Simulation summary

rhombohedral SnGeO3 (space group #148)
functional: vdW-DF-cx
unit cell volume (hexagonal axes): 443.4 Å³
number of formula units Z: 6
volume per atom: 14.78 Å³

cubic Ba2MgNpO6 (space group #225)
functional: r2SCAN+U
unit cell volume (40 atoms): 583.6 Å³
volume per atom: 14.59 Å³

monoclinic zirconium disilicide (space group #11)
functional: PET-OMAD-S (machine-learned potential)
unit cell volume (Z = 2): 97.82 Å³

tetragonal Ba2Ga3Al4Ge (space group #115)
functional: HSE03
unit cell volume: 228.5 Å³
number of formula units Z: 1

Nb (space group Fd-3m)
functional: r2SCAN+SOC
unit cell volume: 449.9 Å³
number of atoms in the cell: 24

L12 PtCu3
functional: r²SCAN
unit cell volume: 50.21 Å³
number of formula units Z: 1

Sr2LaN2 (space group P-3m1)
functional: r2SCAN+rVV10
unit cell volume (Z = 1): 123.7 Å³
volume per atom: 24.74 Å³

orthorhombic Cs2KNaOAt2 (space group #71)
functional: SG4
unit cell volume: 550.9 Å³
number of atoms in the cell: 14